Compound  Symmetry  Functional  Result
Ga$_5$AlSb$_6$  R3, rhombohedral  DFT (PBEsol)  cell volume V (hexagonal axes) 1030 Å³; number of atoms in the cell 36
HgCdS2  P63mc  WC  cell volume V 201.4 Å³; number of formula units Z 2
Cs$_4$SnPBr$_3$  P-6m2, hexagonal  PET-MAD-S 1.6 (machine-learned potential)  cell volume V 456.4 Å³; number of atoms in the cell 9; volume per atom 50.71 Å³
In$_2$GaP$_3$  P3m1, trigonal  DFT (PBEsol)  cell volume V 141.4 Å³; number of atoms in the cell 6
ScHfIr$_2$  Immm, orthorhombic  HSE12s  cell volume V (8 atoms) 135.3 Å³
Zn$_5$In$_2$S$_8$  I-4m2, tetragonal  SevenNet-0 (machine-learned potential)  cell volume V (Z = 2) 672.6 Å³; volume per atom 22.42 Å³
PdAu$_3$Ga$_3$  C2/m, monoclinic  DFT (r2SCAN)  cell volume V 511.8 Å³; number of atoms in the cell 28
Y2Pt3PdZn2  P3m1  DFT (PBEsol)  cell volume V (Z = 1) 144.9 Å³